With DFT-PBEsol, we obtain for WMo2AlN4 [No. 156] a unit-cell volume (Z = 1) of 90.21 Å³.
Calculations on Zr2Au2GaAl [No. 187] with DFT-PBEsol yield a unit-cell volume of 106.8 Å³ and a number of formula units Z of 1.
Calculations on PdCl2 (palladium chloride) [No. 166] with vdW-DF-cx yield a unit-cell volume (hexagonal axes, Z = 3) of 180.8 Å³.
Calculations on SrTa44B90 [No. 12] with DFT-r2SCAN yield a unit-cell volume (270 atoms) of 2479 Å³.
Calculations on Cd2HgZnS4 [No. 38] with DFT-r2SCAN yield a unit-cell volume (16 atoms) of 383.6 Å³.
With r2SCAN+rVV10, we obtain for MoI2 (molybdenum diiodide) [No. 64] a unit-cell volume of 2526 Å³ and a number of atoms in the cell of 72.
Calculations on Hg3Zn3Se3STe2 [Cm] with Stillinger-Weber (force field) yield a unit-cell volume (24 atoms) of 640.6 Å³.
With DFT-r2SCAN, we obtain for AcInGe [P3m1] a unit-cell volume (Z = 1) of 88.65 Å³ and a volume per atom of 29.55 Å³.
Calculations on GaAl3Sb2As2 [No. 38] with DFT-PBEsol yield a unit-cell volume of 414.6 Å³ and a number of formula units Z of 2.
With DFT-PBEsol, we obtain for TiZrO4 [No. 119] a unit-cell volume (12 atoms) of 152.9 Å³.
With PET-OMat-S (machine-learned potential), we obtain for Y2NiSi3 [No. 187] a unit-cell volume of 111.0 Å³ and a number of atoms in the cell of 6.
Calculations on HfTaSe4 [No. 12] with PBE+D3(BJ) yield a unit-cell volume of 268.8 Å³ and a number of atoms in the cell of 12.
With DFT (LDA), we obtain for Mg2AgAu [No. 123] a unit-cell volume of 67.02 Å³, a number of formula units Z of 1 and a volume per atom of 16.75 Å³.
With DFT-PBEsol, we obtain for AuZn5 [No. 189] a unit-cell volume of 85.88 Å³ and a number of formula units Z of 1.
With DFT-r2SCAN, we obtain for Sc5As2Se [No. 62] a unit-cell volume of 627.8 Å³ and a number of atoms in the cell of 32.
With DFT-HSE06, we obtain for LiPdH [No. 123] a unit-cell volume of 30.34 Å³ and a number of formula units Z of 1.
Calculations on SnSiS2Te2 [P21] with r2SCAN+D3(BJ) yield a unit-cell volume of 381.8 Å³ and a number of formula units Z of 2.
Calculations on Co2Au [No. 139] with SevenNet-0 (machine-learned potential) yield a unit-cell volume (6 atoms) of 81.10 Å³.
With PET-OMat-S (machine-learned potential), we obtain for RuCoNi2PtAl5 [No. 38] a unit-cell volume (20 atoms) of 256.6 Å³.
With r2SCAN+rVV10, we obtain for Pd2SnTe3 [No. 164] a unit-cell volume of 291.2 Å³ and a number of formula units Z of 2.
Calculations on Pb2HfGeSi2N8 [Cm] with DFT-PBEsol yield a unit-cell volume (28 atoms) of 330.9 Å³ and a volume per atom of 11.82 Å³.
Calculations on GaAlP2 [No. 10] with DFT-PBEsol yield a unit-cell volume (8 atoms) of 164.9 Å³.
Calculations on AgIn5 [Cmmm] with DFT-r2SCAN yield a unit-cell volume (Z = 2) of 291.2 Å³.
With r2SCAN+rVV10, we obtain for CdZn5Se6 [No. 156] a unit-cell volume (12 atoms) of 280.4 Å³ and a volume per atom of 23.37 Å³.
With DFT-PBEsol, we obtain for K2NaPO4 [No. 82] a unit-cell volume of 247.7 Å³, a number of formula units Z of 2 and a volume per atom of 15.48 Å³.
With SevenNet-l3i5 (machine-learned potential), we obtain for CrPd2Ni [No. 119] a unit-cell volume (8 atoms) of 109.4 Å³.
Calculations on Ni5PdAl2 [I4/mmm] with DFT-HSE06 (remark: doubtful) yield a unit-cell volume (16 atoms) of 188.9 Å³.
Calculations on Ni2SeTe [No. 187] with revPBE yield a unit-cell volume (4 atoms) of 69.33 Å³.
Calculations on CaSnSiS4 [No. 62] with r2SCAN+rVV10 yield a unit-cell volume (28 atoms) of 701.1 Å³.
With DFT-r2SCAN, we obtain for SrLu2O4 (strontium lutetium oxide) [No. 62] a unit-cell volume of 389.2 Å³, a number of atoms in the cell of 28 and a volume per atom of 13.90 Å³.
With DFT-PBEsol, we obtain for Pd2Ge3 [No. 194] a unit-cell volume (Z = 2) of 173.2 Å³.
With DFT-r2SCAN, we obtain for Cu2ZnAl [P4/mmm] a unit-cell volume of 50.56 Å³ and a number of atoms in the cell of 4.